r2SCAN predicts that barium platinum oxide (BaPt₂O₅) [C2/c, no. 15] has a density of 8.11 g/cm³, an energy above competing phases of 32 meV/atom and a cohesive energy of 4.74 eV/atom.

HSE06 gives Sr4Cu3Mn2O4Se4 [C222] a computed band gap of 0.00 eV.

r2SCAN predicts that Ta₆Nb₅W intermetallic [Immm, no. 71] has a states at the Fermi level of 1.22 per eV per atom.

r2SCAN gives Ta₄Pt₅Zn intermetallic [P4/mmm, no. 123] a colour CIELAB (L*) of 82, a colour CIELAB (a*) of 0.00, a colour CIELAB (b*) of 5 and a colour CIELAB (C*) of 5.